First-principles data

Within DFT (r2SCAN), SrCa2WO6 in R3, #146 (remark: signs depend on the cell's orientation) is found to have a lattice-mediated part of the Pockels coefficient r33 of -4.90 pm/V, a lattice-mediated part of the Pockels coefficient r13 of -2.09 pm/V, a lattice-mediated part of the Pockels coefficient r51 of -1.20 pm/V, a lattice-mediated part of the Pockels coefficient r22 of 0.70 pm/V, a lattice-mediated part of the Pockels coefficient r11 of -0.08 pm/V and a lattice-mediated part of the Pockels coefficient r41 of 0.04 pm/V.